First-principles data

HfMnSe4 (C2/m, #12) | r2SCAN+rVV10 (remark: another spin order may be lower) | net moment: 3.04 μB/formula unit
Ni3IrO6 (R3, #146) | r2SCAN meta-GGA | total spin moment per formula unit: 3.0 μB
RbBaBr3 (R3c) | r2SCAN+rVV10 | magnetic moment: 0.00 μB per formula unit
MgHg2 (I4/mmm, #139) | DFT (PBE) | net magnetic moment per f.u.: 0.00 Bohr magnetons
NaW3S7 (P1, #1) | r2SCAN+rVV10 | total magnetic moment per formula unit: 0.00 μB
Sr7Cu16VO24 (P1) | r2SCAN+U (remark: the magnetic order is undecided) | total magnetic moment: 3.00 μB per formula unit
Cs6Cr5S8 (Cm, #8) | r2SCAN meta-GGA | net moment: 0.00 μB/formula unit
Cu2VO3 (P-3, #147) | r2SCAN+U (remark: the magnetic order is undecided) | total magnetic moment: 0.19 μB per formula unit
Zn3TiSn2N6 (Pmc21) | r2SCAN meta-GGA | net moment per formula unit: 0.00 μB
chalcopyrite manganese germanium diarsenide | r2SCAN+D4 (remark: in its own antiferromagnetic order) | net magnetic moment: 0.00 μB per formula unit
Ca2AlMoO5 (Cc) | r2SCAN+U | magnetic moment: 0.00 μB/formula unit
LaZn2PN4 (I-42m, #121) | HSE06 hybrid DFT | magnetic moment per formula unit: 0.00 μB
ZnBeGe2N4 (Pc, #7) | r2SCAN+rVV10 | magnetic moment: 0.00 μB per formula unit
PtNi2Ag3O6 (C2/m, #12) | HSE06 hybrid DFT | total magnetic moment: 3.0 μB per formula unit
Ti3Si (Cmcm, #63) | r2SCAN meta-GGA | total magnetic moment: 0.00 μB/formula unit
L12 Ni3Mn (Pm-3m) | WC | magnetic moment: 4.62 μB per formula unit
GdCuAl4Ge2 (R-3m, #166) | DFT (PBEsol) (remark: another spin order may be lower) | net magnetic moment: 7.01 μB per formula unit
Sr2LaRuO6 (P-1, #2) | DFT (PBEsol) (remark: another spin order may be lower) | total magnetic moment: 3.0 μB/formula unit
μ-Fe7Mo6 | DFT-LDA (remark: other calculations of this phase find no net moment) | total spin moment: 3.49 μB/formula unit
Ruddlesden-Popper Eu2TiO4 | DFT (PBE) | total magnetic moment: 13.84 μB per formula unit
CaMo2O4 (I41/amd, #141) | r2SCAN+U | magnetic moment: 0.00 μB/formula unit
Si53As (F-43m, #216) | HSE06 hybrid DFT | total magnetic moment: 0.00 μB per formula unit
Sr4Nd4Ga3AlO16 (P1, #1) | rev-vdW-DF2 (remark: 4f moments left out) | total spin moment: 0.00 μB/formula unit
K2MnCr2S6 (C2/m, #12) | r2SCAN meta-GGA (remark: the magnetic order is undecided) | net magnetic moment: 9.00 μB per formula unit